Computed values

Crystal & Space group & Method & Result \\
\hline
chalcopyrite BeSnP2 & - & r²SCAN & unit cell volume 317.9 Å³; number of formula units Z 4 \\
(N2O)(Br2) & P2_1 & r²SCAN+rVV10 & unit cell volume 226.5 Å³; number of atoms in the cell 10 \\
Co2TaSe3 & P2_1/m & r²SCAN+rVV10 & unit cell volume 236.0 Å³; number of formula units Z 2; volume per atom 19.67 Å³ \\
YSc2In3S6 & C2/m & r²SCAN & unit cell volume 568.2 Å³; number of formula units Z 2 \\
Pd2InTi & P4/mmm & HISS & unit cell volume 66.09 Å³; number of formula units Z 1; volume per atom 16.52 Å³ \\
GdScO3 & P3m1 & GGA-PBEsol & unit cell volume (Z = 1) 62.21 Å³ \\
TaCrB4 & P6/mmm & SevenNet-0 (machine-learned potential) & unit cell volume 50.69 Å³; number of formula units Z 1 \\
CaTiPt2Ge & I-4m2 & GGA-PBEsol & unit cell volume 186.4 Å³; number of formula units Z 2 \\